* rhombohedral HfFr2Te3O12 (R-3m, rhombohedral): r²SCAN 5d-projected electron count per Hf site in the occupied bands 1.7, band center ε_5d − E_VBM of occupied Hf states -3.11 eV, 5s-projected electron count per Te site in the occupied bands 0.7, band center ε_5s − E_VBM of occupied Te states -9.71 eV, 5p-projected electron count per Te site in the occupied bands 1.3, band center ε_5p − E_VBM of occupied Te states -5.57 eV
* tetragonal Ba11C2N10 (P42/mnm, tetragonal): r²SCAN 5p-projected electron count per Ba site in the occupied bands 5.9, band center ε_5p − E_VBM of occupied Ba states -13.06 eV, 2p-projected electron count per C site in the occupied bands 2.0, band center ε_2p − E_VBM of occupied C states -6.94 eV, 2p-projected electron count per N site in the occupied bands 4.4, band center ε_2p − E_VBM of occupied N states -2.12 eV
* Cs2Rb3InCl6 (C2/m): r2SCAN+rVV10 5p-projected electron count per In site in the occupied bands 0.7, 3p-projected electron count per Cl site in the occupied bands 5.7, band center ε_3p − E_VBM of occupied Cl states -1.70 eV
* rhombohedral Tl3Bi3PuS8 (thallium bismuth plutonium sulfide) (R-3m, rhombohedral): r2SCAN+rVV10 6d-projected electron count per Pu site in the occupied bands 2.4, 5f-projected electron count per Pu site in the occupied bands 5.0, band center ε_5f − E_VBM of occupied Pu states -1.42 eV, 3p-projected electron count per S site in the occupied bands 4.6, band center ε_3p − E_VBM of occupied S states -2.40 eV